DFT results

Li<sub>2</sub>W<sub>2</sub>O<sub>7</sub> (lithium ditungstate) (space group P-1) was studied in r²SCAN, where its elastic stiffness C44 equals 32.8 GPa, its elastic stiffness C55 equals 39.1 GPa, its elastic stiffness C66 equals 26.1 GPa, its elastic stiffness C14 equals -0.3 GPa, its elastic stiffness C15 equals 6.8 GPa and its elastic stiffness C16 equals -3.5 GPa.